DFT results

crystal  space group  functional  electronic DOS in a window of about ±0.4 eV centered on the Fermi energy [states/eV per atom]  mixing energy relative to La3Pd2Ge2 and La3Pt2Ge2 in the Immm structure [meV atom⁻¹]
monoclinic La3PdPtGe2  C2/c  r2SCAN  0.725  0.660